Calculated properties

r2SCAN predicts that wurtz-kesterite Ag$_2$ZnSiS$_4$ has a unit-cell volume (16 atoms) of 332.8 Å³ and a volume per atom of 20.80 Å³.

r²SCAN+rVV10 gives La3RuBr3 (I4132) a unit cell volume (Z = 8) of 1753 Å³.

MACE-MPA-0 (machine-learned potential) gives HgCd2S2Se (P3m1) a volume of the conventional unit cell (Z = 1) of 167.2 Å³.

HSE06 predicts that tetragonal Cu$_2$Te$_4$TiZn (P$\bar{4}$2m) has a unit cell volume (8 atoms) of 225.8 Å³ and a volume per atom of 28.22 Å³.

r2SCAN gives monoclinic NbSn$_{13}$ (Pm) a cell volume of 380.9 Å³, a number of formula units Z of 1 and a volume per atom of 27.21 Å³.

r2SCAN predicts that tetragonal ZrCuP (P4/nmm) has a unit cell volume of 89.22 Å³, a number of formula units Z of 2 and a volume per atom of 14.87 Å³.

r²SCAN+rVV10 gives tetragonal Ti$_8$NiHg$_3$ (P4/mmm) a volume of the unit cell (12 atoms) of 204.0 Å³ and a volume per atom of 17.00 Å³.

PET-OMat-S (machine-learned potential) gives rhombohedral Zr$_2$GaN (R$\bar{3}$m) a cell volume V (hexagonal axes) of 194.7 Å³, a number of atoms in the cell of 12 and a volume per atom of 16.22 Å³.

HSEsol predicts that monoclinic OsAlO$_4$ (P2$_1$/c) (remark: doubtful) has a cell volume (12 atoms) of 115.3 Å³ and a volume per atom of 9.606 Å³.

MS2 gives tetragonal MoTaW$_2$ (P4/mmm) a volume of the conventional unit cell (4 atoms) of 63.79 Å³ and a volume per atom of 15.95 Å³.

MACE-MPA-0+D3(BJ) (machine-learned potential) gives K2Hg2PSb (P-6m2) a cell volume of 180.5 Å³ and a number of formula units Z of 1.

PBEsol gives tetragonal Al$_5$In$_2$GaAs$_8$ (I$\bar{4}$m2) a conventional cell volume of 768.8 Å³ and a number of formula units Z of 2.

r²SCAN+U predicts that monoclinic CuRhAsO$_6$ (Cc) has a volume of the conventional unit cell of 371.2 Å³ and a number of formula units Z of 4.

r²SCAN+SOC gives tetragonal Pb$_4$CdS$_5$ (I4/m) a unit cell volume of 508.2 Å³ and a number of formula units Z of 2.

r2SCAN predicts that orthorhombic MnIr$_5$ (Cmmm) has a conventional cell volume (Z = 2) of 168.4 Å³.

PBEsol gives rhombohedral AlNi (R$\bar{3}$m) a unit cell volume (hexagonal axes, 6 atoms) of 73.46 Å³.

PBEsol predicts that InAlBi2 (F-43m) has a unit cell volume (64 atoms) of 2232 Å³.

r²SCAN+rVV10 gives monoclinic Li$_2$Pb$_5$Cl$_{12}$ (C2/m) a cell volume V (38 atoms) of 1025 Å³.

r²SCAN+D3(BJ)-ATM predicts that monoclinic InAl$_5$ (P2/m) has a volume of the conventional unit cell of 103.8 Å³, a number of formula units Z of 1 and a volume per atom of 17.30 Å³.

r2SCAN predicts that tetragonal Sc$_5$PtAg$_4$ (P4/mmm) has a unit cell volume (Z = 1) of 194.4 Å³ and a volume per atom of 19.44 Å³.

PBEsol predicts that monoclinic BaSrAg$_2$SbAs (C2/m) (remark: doubtful: it relaxed to a cell whose proportions differ from the given one's by over 8%) has a unit cell volume (24 atoms) of 649.6 Å³.

HSE06 predicts that In3Al4P4As3 (R3m) has a conventional cell volume (hexagonal axes, 42 atoms) of 996.0 Å³ and a volume per atom of 23.71 Å³.

rVV10 gives monoclinic C$_3$H$_3$BrN$_2$Se$_3$ (P2$_1$/m) a cell volume (24 atoms) of 411.1 Å³ and a volume per atom of 17.13 Å³.

r2SCAN predicts that monoclinic BiPO$_4$ (C2/c) has a unit cell volume of 283.2 Å³ and a number of formula units Z of 4.

PBEsol gives B2 ScCu (Pm$\bar{3}$m) a conventional cell volume of 32.89 Å³, a number of atoms in the cell of 2 and a volume per atom of 16.44 Å³.

r2SCAN predicts that LiGaSiO4 (Imma) has a unit cell volume (Z = 4) of 255.4 Å³.

PBEsol predicts that full-Heusler MnRu$_2$Si has a volume of the conventional unit cell of 200.8 Å³ and a number of atoms in the cell of 16.

PBEsol predicts that LuTe (P-6m2) has a unit cell volume of 53.17 Å³ and a number of atoms in the cell of 2.

HSE06+D3 gives Cd3Zn(SH)SeS2Cl (P21/m) a cell volume of 457.2 Å³ and a number of formula units Z of 2.

r2SCAN predicts that NaSi2As2 (C2/m) has a cell volume of 456.2 Å³, a number of formula units Z of 4 and a volume per atom of 22.81 Å³.

vdW-DF-cx gives monoclinic SeF$_4$ (P2$_1$) (remark: doubtful: it relaxed to a cell whose proportions differ from the given one's by over 8%) a cell volume of 140.1 Å³ and a number of formula units Z of 2.

PBEsol gives cubic CdZrIrNi (F$\bar{4}$3m) a volume of the unit cell of 255.8 Å³, a number of formula units Z of 4 and a volume per atom of 15.99 Å³.